Calculated properties

Formula & Symmetry & experiment & Theory & Mass density at 300 K [g/cm^3] & Bulk modulus K0 in the static approximation [GPa] & Bulk modulus B at 0 K [GPa] & Bulk modulus B at 300 K [GPa] & Constant-pressure heat capacity at 300 K [J/(mol K)] & Specific heat (300 K) [J g⁻¹ K⁻¹] \\
\hline
O2Si & No. 20 & density = 2.26 g/cm³ (α-tridymite); O2Si (amorphous, fused silica): bulk modulus = 38 GPa; O2Si (cristobalite): heat capacity = 10.56 cal/(mol K) (300 K) & r²SCAN & 2.22 & 19 & 19 & 19 & 44.4 & 0.741 \\
Ag3O & No. 162 & - & r²SCAN & 9.10 & 111 & 108 & 102 & 96.8 & 0.286 \\
Ba2PrSbO6 & R-3 & Ba2PrSbO6 (Fm-3m): density = 6.676 g/cm³ & r²SCAN & 6.50 & 132 & 129 & 127 & 210 & 0.331 \\
Ni2P2Sr & No. 139 & - & r²SCAN & 5.21 & 78 & 76 & 74 & 118.0 & 0.443 \\
La5Sn3 & No. 193 & - & r²SCAN & 6.21 & 47 & 47 & 46 & 202.4 & 0.193 \\
BaCu2O3 & No. 65 & - & r²SCAN & 5.72 & 85 & 83 & 81 & 128.4 & 0.411 \\
orthorhombic CaF2 & - & bulk modulus = 74.5 GPa (PbCl2 type); CaF2 (fluorite, Fm-3m): density = 3.186 g/cm³ (298 K, natural), heat capacity = 66.9 J/(mol K) (298 K) & r²SCAN & 3.45 & 85 & 80 & 75 & 67.5 & 0.864 \\
Fe2P-type Pd2Si & - & density = 9.589 g/cm³ (Fe2P type, X-ray density) & r²SCAN & 9.32 & 188 & 185 & 178 & 72.0 & 0.299 \\